Simulation summary

## Mg2ZnSbAs (P3m1), temperature: 300, bands: hse06, carriers: electrons, doping: 19
AMSET without the carriers' screening of phonons (r2SCAN's bands fitted to HSE06's, with spin-orbit coupling) results
Seebeck coefficient calculated with AMSET at room temperature and an electron concentration of 10¹⁹ cm⁻³: -233 μV/K
maximum n-type power factor at room temperature (AMSET): 21.3 μW/(cm K²)
peak n-type thermoelectric power factor S²σ at room temperature along the most favorable axis, from AMSET: 21.9 μW/(cm K²)
AMSET peak σS² along the most favourable axis divided by σS² along the least favourable axis at equal n-type doping and 300 K: 1.1
peak dimensionless figure of merit for electron carriers at room temperature with an assumed phonon thermal conductivity κph: 0.45